{"formula": "monoclinic Si2GeSn", "sg": "P2/m, #10", "case": "+1.5% (010) biaxial strain", "xc": "GFN1-xTB (tight binding)", "E_strain [meV per atom]": 4.411, "average in-plane normal stress (+ tensile, − compressive) [GPa]": 1.881}
{"formula": "TiGeO4", "sg": "I-4m2", "case": "-2.4% biaxial strain in the (001) plane", "xc": "rev-vdW-DF2", "E_strain [meV per atom]": 11.08, "average in-plane normal stress (+ tensile, − compressive) [GPa]": -6.656}
{"formula": "tetragonal Pb4HgTe5", "sg": "I4/mmm, #139", "case": "biaxially strained by +2% in the (001) plane, cell otherwise fixed", "xc": "r2SCAN meta-GGA", "E_strain [meV per atom]": 8.212, "average in-plane normal stress (+ tensile, − compressive) [GPa]": 1.855}
{"formula": "tetragonal Al2CO", "sg": "P-4m2, #115", "case": "+3% (001) biaxial strain", "xc": "r2SCAN meta-GGA", "E_strain [meV per atom]": 14.59, "average in-plane normal stress (+ tensile, − compressive) [GPa]": 7.032}
{"formula": "orthorhombic MnFePtNi5", "sg": "Amm2, #38", "case": "+3% [100] uniaxial strain", "xc": "PET-OMat-S (machine-learned potential)", "E_strain [meV per atom]": 5.061, "uniaxial stress (tension positive) [GPa]": 4.678}
{"formula": "tetragonal CoPt3Al12", "sg": "P4/mmm, #123", "case": "-2.25% (001) biaxial strain", "xc": "PET-MAD-S 1.6 (machine-learned potential)", "E_strain [meV per atom]": 11.70, "average in-plane normal stress (+ tensile, − compressive) [GPa]": -6.176}
{"formula": "tetragonal Ba4CaTe5", "sg": "I4/mmm, #139", "case": "+2.4% (110) biaxial strain", "xc": "PET-OMat-S (machine-learned potential)", "E_strain [meV per atom]": 10.29, "average in-plane normal stress (+ tensile, − compressive) [GPa]": 1.514}
{"formula": "rhombohedral In3GaSe3S", "sg": "R3m, #160", "case": "under +3% shear between [1-100] and [0001]", "xc": "r2SCAN+D3(BJ)", "E_strain [meV per atom]": 0.617, "τ_shear [GPa]": 0.223}
{"formula": "tetragonal CoPt4Ni", "sg": "P4/mmm, #123", "case": "+1.5% [100] uniaxial strain", "xc": "EAM (force field)", "E_strain [meV per atom]": 1.707, "uniaxial stress (tension positive) [GPa]": 2.636}
{"formula": "coesite (SiO2)", "sg": "C2/c, #15", "case": "+2.4% (100) biaxial strain", "xc": "BKS (force field)", "E_strain [meV per atom]": 9.207, "average in-plane normal stress (+ tensile, − compressive) [GPa]": 5.248}
{"formula": "orthorhombic Ta3N5", "sg": "Cmcm, #63", "case": "under +4.5% shear between [001] and [010]", "xc": "PET-OMat-S+D3(BJ) (machine-learned potential)", "E_strain [meV per atom]": 9.659, "τ_shear [GPa]": 5.435}
{"formula": "rhombohedral K2TlAsCl6", "sg": "R3, #146", "case": "-0.8% (11-20) biaxial strain", "xc": "DFT (PBEsol)", "E_strain [meV per atom]": 0.263, "average in-plane normal stress (+ tensile, − compressive) [GPa]": -0.175}
{"formula": "monoclinic Ti2Sn3S5Se5", "sg": "Cm, #8", "case": "+4.5% (001) biaxial strain", "xc": "rev-vdW-DF2", "E_strain [meV per atom]": 32.49, "average in-plane normal stress (+ tensile, − compressive) [GPa]": 4.678}
{"formula": "thortveitite-type In2Si2O7", "case": "+1% [001] uniaxial strain", "xc": "optB86b-vdW", "E_strain [meV per atom]": 0.414, "uniaxial stress (tension positive) [GPa]": 1.428}
{"formula": "β-NbPt3", "case": "-2.4% (010) biaxial strain", "xc": "PET-OMat-S (machine-learned potential)", "E_strain [meV per atom]": 24.90, "average in-plane normal stress (+ tensile, − compressive) [GPa]": -10.37}
{"formula": "Sc2InGaO6", "sg": "R3", "case": "+0.75% uniaxial strain along [11-20]", "xc": "DFT (PBEsol)", "E_strain [meV per atom]": 0.371, "uniaxial stress (tension positive) [GPa]": 1.534}
{"formula": "rhombohedral AlRhF6", "sg": "R-3, #148", "case": "uniaxially strained by +3% along [1-100], zero transverse strain", "xc": "DFT (PBEsol)", "E_strain [meV per atom]": 2.985, "uniaxial stress (tension positive) [GPa]": 2.798}
{"formula": "Mn2TiS4", "sg": "Cm", "case": "+0.8% biaxial strain in the (001) plane", "xc": "PET-OMat-S (machine-learned potential)", "E_strain [meV per atom]": 0.522, "average in-plane normal stress (+ tensile, − compressive) [GPa]": 0.638}
{"formula": "tetragonal Ti2Ag", "sg": "I4/mmm, #139", "case": "-2% [100] uniaxial strain", "xc": "EAM (force field)", "E_strain [meV per atom]": 2.463, "uniaxial stress (tension positive) [GPa]": -2.331}
{"formula": "rhombohedral CuGeSbTe", "sg": "R3m, #160", "case": "under +2.4% shear between [0001] and [11-20]", "xc": "PET-OMAD-S (machine-learned potential)", "E_strain [meV per atom]": 0.937, "τ_shear [GPa]": 0.456}
{"formula": "GaS", "sg": "R-3m", "case": "-3% uniaxial strain along [11-20], other dimensions held", "xc": "r2SCAN+D3(BJ)", "E_strain [meV per atom]": 8.084, "uniaxial stress (tension positive) [GPa]": -3.999}
{"formula": "tetragonal Ga2AlP2As", "sg": "I-4m2, #119", "case": "-0.75% (001) biaxial strain", "xc": "DFT-LDA", "E_strain [meV per atom]": 1.009, "average in-plane normal stress (+ tensile, − compressive) [GPa]": -1.014}
{"formula": "trigonal LiRuF6", "sg": "P312, #149", "case": "+1% (11-20) biaxial strain", "xc": "CHGNet 0.3.0 (machine-learned potential)", "E_strain [meV per atom]": 0.382, "average in-plane normal stress (+ tensile, − compressive) [GPa]": 0.460}
{"formula": "tetragonal Cs4TlBr5", "sg": "I4, #79", "case": "biaxially strained by +1% in the (001) plane, cell otherwise fixed", "xc": "DFT-LDA", "E_strain [meV per atom]": 1.493, "average in-plane normal stress (+ tensile, − compressive) [GPa]": 0.574}